## Ti3WN2 (space group Imm2)
HSE06 results
calculated band gap: 0.00 eV

## ordered Hg0.6Zn0.4Se0.8S0.2 (space group Imm2)
r2SCAN+rVV10 results
bulk modulus: 60 GPa

## Si0.67B0.33O0.96N0.59 glass
r2SCAN+rVV10 results
remark: a learned potential made the glass
electronic dielectric constant: 2.81
static dielectric constant: 5.13

## Nb (space group Fddd), at 6 GPa
PBEsol results
longest distance from Nb to its first shell of neighbours: 2.970 Å
change in volume: -3.123 %

## ordered LaGa0.5Al0.5O3 (space group C2/m), at 600 K
r2SCAN results
median free path (heat carriers): 1.9 nm
median speed (heat carriers): 3.1 km/s
median lifetime (heat carriers): 0.92 ps

## Pd3TiSe4 (space group P-43m)
r2SCAN+rVV10 results
permittivity at 633 nm (ε1): -3.8
permittivity at 633 nm (ε2): 3.5

## ordered Mg0.25Zn0.75Te (space group I-42m), carriers: holes
full matrix elements in PBEsol, on HSE06's bands results
hole mobility from full matrix elements: 100 cm²/(V s)

## Sc4NiIr3 (space group I4/mmm)
r2SCAN results
states at the Fermi level per eV per atom of its element (Sc 3d): 0.25
states at the Fermi level per eV per atom of its element (Ni 3d): 0.55
states at the Fermi level per eV per atom of its element (Ir 5d): 0.25

## Zr3AsS4 (space group R-3m)
r2SCAN results
volume: 23.1 Å³/atom

## Re2MoTe6 (space group C2/m)
rev-vdW-DF2 results
density of states within about 0.2 eV of the Fermi level: 0.569 states/eV per atom

## UOBr3 (space group P42/mnm)
r2SCAN+rVV10 results
largest spin moment within a sphere: 0.93 μB
best other order less best altermagnet: -8.3 meV per magnetic atom

## GdBiV2O8 (space group I-4m2)
r2SCAN results
mean field temperature: 0.42 K
Curie Weiss temperature: 0.42 K

## Li4Fe3V3Sb2O16 (space group P1)
r2SCAN+U results
sizes of spin moments (with spin-orbit coupling, Fe): 3.92 μB
sizes of spin moments (with spin-orbit coupling, V): 1.44 μB
net spin moment (with spin-orbit coupling): 9.00 μB per formula unit

## Al3PAsSb (space group Cm)
r2SCAN results
lowest optical phonon at the zone centre (negative if imaginary): 84.84 cm⁻¹
mean lattice thermal conductivity at 300 K: 36.95 W/(m K)
mean lattice thermal conductivity at 300 K with a single isotope of each element: 37.50 W/(m K)

## VRuP2 (space group Pmc21)
r2SCAN results
plasma frequency: 2.09 eV
rms Fermi velocity: 2.31 ×10⁵ m/s
resistivity times mean free path: 28.1 ×10⁻¹⁶ Ω m²
lowest plasma frequency: 1.52 eV
highest plasma frequency: 2.56 eV
resistivity times mean free path along best axis: 21.2 ×10⁻¹⁶ Ω m²

## ordered Zn0.5Cd0.5Se0.25Te0.75 (space group C2)
PBEsol results
lowest optical phonon at the zone centre (negative if imaginary): 42.22 cm⁻¹

## tetragonal CuGaSe2(110) covered by cubic GaP(110)
r2SCAN+rVV10 results
work of separation: 1.56 J/m²
shortest distance across: 2.21 Å
interface dipole: 0.0133 eV

## AgPb2Cl6 (space group P42/mnm)
r2SCAN+rVV10 results
width of hyperbolic range: 0.28 eV
mean interband ε2 from 800 to 2500 nm: 2.8

## SrPt2In2 (space group C2/m)
r2SCAN results
quadrupole coupling size (In): 163 MHz
highest NQR line (In): 27.0 MHz

## Ti3MoPd (space group Cmcm)
r2SCAN results
states at the Fermi level per eV per atom of its element (Ti 3d): 0.76
states at the Fermi level per eV per atom of its element (Mo 4d): 0.40
states at the Fermi level per eV per atom of its element (Pd 4d): 0.14

## CaV2O6 (space group C2/m)
GW (G0W0 from r2SCAN) results
calculated least direct gap: 4.54 eV
quasiparticle weight at valence top: 0.72
quasiparticle weight at conduction bottom: 0.73

## OsNbO4 (space group P21212)
r2SCAN results
net moment: 0.00 μB/atom

## Ba3AgNbS6 (space group R-3c)
r2SCAN+rVV10 results
field gradient Vzz (Nb): 0.90 ×10²¹ V/m²
field gradient's asymmetry (Nb): 0.00
quadrupole coupling size (Nb): 7.00 MHz
highest NQR line (Nb): 1.17 MHz
field gradient Vzz (S): -1.85 ×10²¹ V/m²
field gradient's asymmetry (S): 0.28

## MgAg2Zn10 (space group Fmmm)
r2SCAN results
interband ε2 (3 eV): 9.7
interband ε2 (5 eV): 2.2